{"compound": "Hg2Mo2O7", "space_group": "P-1", "method": "r2SCAN meta-GGA", "energy above hull (E_hull) [meV per atom]": 0.0, "cohesive energy (E_coh) [eV atom⁻¹]": 4.55, "mass density [g/cm^3]": 7.05, "formation energy with SOC [eV atom⁻¹]": -1.634}
{"compound": "orthorhombic RbLaCdTe3", "space_group": "#63", "method": "r2SCAN+rVV10", "energy above hull (E_hull) [meV per atom]": 0.0, "cohesive energy (E_coh) [eV atom⁻¹]": 3.66, "mass density [g/cm^3]": 5.32, "formation energy with SOC [eV atom⁻¹]": -1.334}
{"compound": "monoclinic MnGa2I2Br6", "space_group": "#12", "method": "r2SCAN+U+rVV10", "energy above hull (E_hull) [meV per atom]": 15, "mass density [g/cm^3]": 4.16, "formation energy with SOC [eV atom⁻¹]": -0.897}
{"compound": "MnPt2Se6", "space_group": "C2/m", "method": "r2SCAN+rVV10", "energy above hull (E_hull) [meV per atom]": 23, "cohesive energy (E_coh) [eV atom⁻¹]": 4.05, "mass density [g/cm^3]": 7.58, "formation energy with SOC [eV atom⁻¹]": -0.495}
{"compound": "hexagonal yttrium phosphate", "space_group": "#180", "method": "r2SCAN meta-GGA", "energy above hull (E_hull) [meV per atom]": 50, "cohesive energy (E_coh) [eV atom⁻¹]": 6.40, "mass density [g/cm^3]": 3.58, "measured": "YPO4 (xenotime (zircon type), I41/amd): density = 4.307 g/cm³ (299 K, X-ray density, X-ray diffraction)"}
{"compound": "monoclinic K3Pa2PuSe6", "space_group": "#12", "method": "r2SCAN+rVV10", "energy above hull (E_hull) [meV per atom]": 19, "cohesive energy (E_coh) [eV atom⁻¹]": 4.69, "mass density [g/cm^3]": 6.14, "formation energy with SOC [eV atom⁻¹]": -1.647}
{"compound": "triclinic C11H13N5O6", "space_group": "#2", "method": "r2SCAN+rVV10", "energy above hull (E_hull) [meV per atom]": 411, "cohesive energy (E_coh) [eV atom⁻¹]": 4.66, "mass density [g/cm^3]": 1.57}
{"compound": "monoclinic NbOIBrCl", "space_group": "#5", "method": "r2SCAN+rVV10", "energy above hull (E_hull) [meV per atom]": 3, "cohesive energy (E_coh) [eV atom⁻¹]": 4.36, "mass density [g/cm^3]": 4.28, "formation energy with SOC [eV atom⁻¹]": -1.581}